First-principles data

Task: estimate the HSE result for Au₂Ag₃NiIn₂ intermetallic in No. 38 (same cell size and shape as Au₂Cu₃NiIn₂).
Answer: computed bandgap 0.00 eV

Q: What does r2SCAN+rVV10 give for LaCmPo₆ in No. 38?
A: The computed bandgap is 0.00 eV.

Q: What does HSE give for silinaite (NaLiSi₂O₅·2H₂O)?
A: The computed bandgap is 6.89 eV.

Task: estimate the HSE03 result for the (10-10) surface of Pd6Cu2Ge in P-62m (12.5 Å film).
Answer: computed bandgap 0.00 eV

Q: What does HISS give for Cd4SeS2Te in Cm?
A: The computed bandgap is 1.56 eV.

Task: estimate the r²SCAN result for FrNaSO4 in P21/m.
Answer: computed bandgap 5.32 eV

Task: estimate the HSE result for YBi2ScO6 in R3.
Answer: computed bandgap 4.25 eV

Q: What does HSE give for Rh2ZnSn2 in P4/mbm?
A: The computed bandgap is 0.00 eV.

Task: estimate the r²SCAN result for AlBi₂Ga₄P₂Sb in No. 8 (remark: doubtful: the gap is so narrow that the bands may be crossed or inverted).
Answer: computed bandgap 0.06 eV

Q: What does PBE0 give for the calcium aluminum oxide Ca₂Al₆O₁₁ in No. 58?
A: The computed bandgap is 6.76 eV.

Task: estimate the HSE result for rhombohedral CaO₄U.
Answer: computed bandgap 3.80 eV

Q: What does PBEsol+D3(BJ) give for beta-BeO (+2.4% (100) biaxial strain)?
A: The computed bandgap is 6.98 eV.
In the lab, unstrained BeO (P63mc) shows a band gap of 10.59 eV (ground-state structure, not zinc-blende; at Γ).